La4Mg3 (I4/mmm) was studied in r²SCAN, where its avg. Bader vol. (La) equals 35.3 Å^3 and its avg. Bader vol. (Mg) equals 27.3 Å^3.
Cu2ZnAl3PS5 (P-4) was studied in HSEsol, where its formation energy equals -0.95 eV per atom.
Within r2SCAN+rVV10, BaMnSe2 (P21/c) (at a temperature of 300 K) is found to have a lattice thermal conductivity of 1.5 W m⁻¹ K⁻¹, a lattice thermal conductivity κl in the absence of isotopic disorder of 1.6 W m⁻¹ K⁻¹, a phonon thermal conductivity κph in grains of size 100 nm of 1.2 W m⁻¹ K⁻¹, a lattice component of thermal diffusivity of 1.2 mm²/s, an isochoric volumetric heat capacity of 1.29 MJ/(m³ K) and a heat-capacity-weighted relative anharmonic linewidth (% of phonon frequency) of 2.1.
Within r2SCAN+rVV10 with HSE06 band edges, the LiC (101)/Si (100) heterojunction, fit 3 is found to have a VBM of LiC relative to Si of -3.28 eV and a CBM of LiC relative to Si of 0.244 eV.
Within LDA, SrPbBi2 (P4/mmm) is found to have a mean density of states in a window of roughly ±0.2 eV centred on EF of 0.580 states/eV per atom and a mean Fermi speed of 6.962 10⁵ m/s.
Within r2SCAN+rVV10, PdAuF6 (P-1) is found to have an energy above the hull (EAH) of 49 meV per atom, a cohesion energy of 2.98 eV per atom, a D_calc of 6.59 g cm⁻³ and a formation energy with SOC of -1.285 eV per atom.
Within r2SCAN with spin–orbit coupling, chalcopyrite copper indium ditelluride is found to have a valence-band split-off energy of 0.52 eV, a valence-band spin-splitting energy of 0.00 meV, an α (VB spin splitting) of 0.18 eV Å, a conduction-electron spin splitting of 0.00 meV and a conduction-band spin-splitting constant α of 0.25 eV Å.
Within r2SCAN+rVV10, Sb at the Te position (site 2 of 2) in Cd3Zn3S4Te2 (P3m1) (1 out of 8) is found to have a substitutional energy of 1.52 eV.
ScZr3N (Pm-3m) (wavelength: 633, thickness: 10) was studied in PBEsol, for the best-conducting or the mean polarisation (remark: above a zero of ε1 at 1.62 eV that is too damped to count), where its energy ħω_pl of the lowest plasma resonance (highest-conductivity or mean polarisation) equals 12.04 eV.
Ta3WNi4B4 (Pm) (gap: HSE06, wavelength: 193, period: 100, width: 30, height: 150) was studied in r2SCAN, with independent particles, where its index of refraction of the film at 193 nm equals 2.11 and its film extinction coefficient at 193 nm equals 2.17.
Within HSE, Ba2CaF6 (I4/mmm) (remark: doubtful: two programs disagree under PBEsol) is found to have a lattice constant c of 16.17 angstrom.
ordered Hf0.2Ti0.8Zn (P4/mmm) was studied in r²SCAN (remark: metallic, and in good metals electrons carry most of the heat), where its B/G equals 2.08, its vl equals 5.12 km s⁻¹, its vt equals 2.77 km s⁻¹, its mean sound velocity vm equals 3.09 km s⁻¹, its Debye temperature TD equals 368 K and its lower limit of lattice thermal conductivity equals 0.95 W m⁻¹ K⁻¹.
LaGaTe2 (P21/m) was studied in HSE, where its κL along a at room temperature (HSE06, BTE) equals 1.26 W m⁻¹ K⁻¹, its κL along b at room temperature (BTE, HSE06) equals 1.13 W m⁻¹ K⁻¹, its c-axis lattice thermal conductivity at room temperature from the Boltzmann transport equation with HSE06 equals 1.21 W m⁻¹ K⁻¹, its κ-weighted median phonon MFP (HSE06, BTE, 300 K) equals 29.4 nm, its HSE06-BTE average κ_lat at room temperature with no isotope scattering equals 1.20 W m⁻¹ K⁻¹ and its four-phonon scattering fraction for heat-carrying phonons at room temperature (BTE, HSE06) equals 19.0 %.
Within r²SCAN, BiInWO6 (P-31c) is found to have an energy above the hull (EAH) of 86 meV per atom, a cohesion energy of 5.17 eV per atom, a D_calc of 8.16 g cm⁻³ and a formation energy with SOC of -1.800 eV per atom.
Within r²SCAN, KSnPS4 (P21/c) is found to have a B/G of 1.31, a vl of 2.74 km s⁻¹, a vt of 1.69 km s⁻¹, a mean sound velocity vm of 1.86 km s⁻¹, a Debye temperature TD of 185 K and a lower limit of lattice thermal conductivity of 0.38 W m⁻¹ K⁻¹.
Within r²SCAN, LaMg8Cu4 (I4/mmm) is found to have a bulk modulus B of 58 GPa.
RuIrNi3Al5 (P4mm) ((001) plane strained biaxially by +3%) was studied in r²SCAN (remark: doubtful), where its energy relative to the unstrained structure equals 14.67 meV per atom.
NaLi3ZnTeO6 (C2) was studied in r²SCAN, where its energy above the hull (EAH) equals 6 meV per atom, its cohesion energy equals 4.04 eV per atom, its D_calc equals 4.63 g cm⁻³ and its formation energy with SOC equals -1.816 eV per atom.
Within r2SCAN+U, Fr3MoF7 (P4/mbm) is found to have a volume magnetization μ0M of 0.095 T.
Within r²SCAN, ScCo2 (Fd-3m) is found to have a spectral reflectance R(λ) at 450 nm of 59 %, a spectral reflectance R(λ) at 550 nm of 57 %, a spectral reflectance R(λ) at 633 nm of 62 % and a spectral reflectance R(λ) at 650 nm of 63 %.
Holes in GeOSe (P21/c) was studied in HSE06 with spin–orbit coupling, where its thermopower S with 1e+18 carriers/cm³ at 600 K equals 726 uV/K, its thermopower S with 1e+19 carriers/cm³ at 600 K equals 528 uV/K, its thermopower S with 1e+20 carriers/cm³ at 600 K equals 331 uV/K and its thermopower S with 1e+21 carriers/cm³ at 600 K equals 142 uV/K.
Ba2CoPtN (P4/mmm) was studied in HISS, where its mean density of states in a window of roughly ±0.4 eV centred on EF equals 0.051 states/eV per atom and its largest atomic spin magnetic moment equals 1.775 μB.
Within r²SCAN, Dy2(SO3)2(SO4)·2H2O (C2/c) is found to have a 44 component of the elastic stiffness tensor in Voigt notation of 27.3 GPa, a 55 component of the elastic stiffness tensor in Voigt notation of 24.3 GPa, a 66 component of the elastic stiffness tensor in Voigt notation of 35.7 GPa, a 15 component of the elastic stiffness tensor in Voigt notation of 3.0 GPa, a 25 component of the elastic stiffness tensor in Voigt notation of 0.0 GPa and a 35 component of the elastic stiffness tensor in Voigt notation of -28.7 GPa.
Ag6AuBi (P-6m2) was studied in r²SCAN, where its Im ε_inter at ħω = 3 eV equals 6.6 and its Im ε_inter at ħω = 5 eV equals 4.1.
Within r²SCAN, rock salt aluminium nitride (at a temperature of 300 K) is found to have an ω at 50% κph accumulation of 217 1/cm and an ω at 90% κph accumulation of 467 1/cm.
Na5TbW4O16 (I41/a) was studied in r²SCAN, where its avg. Bader vol. (Na) equals 8.9 Å^3, its avg. Bader vol. (Tb) equals 13.2 Å^3, its avg. Bader vol. (W) equals 10.7 Å^3 and its avg. Bader vol. (O) equals 16.6 Å^3.
Vanadium at the Cd position in HgCd2SeS2 (Cmc21) was studied in r2SCAN+rVV10 with HSE06 band edges (remark: further charges may be stable), where its zero-phonon line (ZPL) for electron capture at q = +2 equals 1.12 eV, its dFC (electron capture, initial charge state +2) equals 0.35 eV, its mean phonon energy ħω for electron capture at q = +2 equals 34 meV, its classical electron capture barrier for charge state +2 equals 0.41 eV, its free-to-bound emission peak (radiative electron capture, initial q = +2) equals 0.77 eV and its emission bandwidth at room temperature for electron capture by a center of charge +2 equals 0.34 eV.
Within r²SCAN, Ba2Mg3Ga2 (C2/m) is found to have an avg. Bader vol. (Ba) of 32.6 Å^3, an avg. Bader vol. (Mg) of 16.5 Å^3 and an avg. Bader vol. (Ga) of 46.9 Å^3.
Within r2SCAN+rVV10, monolayer ZrSe3 supported on Mg (0001) (remark: the sheet didn't stay whole) is found to have a rigid work of separation of 1.283 J/m^2, an interfacial separation d_int of 2.513 angstrom, a work function Φ of the contact of 3.856 eV and an E_vac(with sheet) − E_vac(without sheet) of 1.031 eV.
Na2InSbBr6 (R3) was studied in LDA, where its cell volume per atom equals 29.7 A^3/atom.
Sc2Ti4Ge3C3 (C2/c) was studied in r²SCAN, where its DOS-weighted average of E − EF over occupied Ge 4p states equals -2.95 eV, its carbon 2p occupation number per atom equals 3.4 and its DOS-weighted average of E − EF over occupied C 2p states equals -3.18 eV.
Within r²SCAN, Zr2ZnGa9 (P4/mmm) is found to have an average Bader charge of Zr of 1.30 e, an average Bader charge of Zn of 0.15 e and an average Bader charge of Ga of -0.30 e.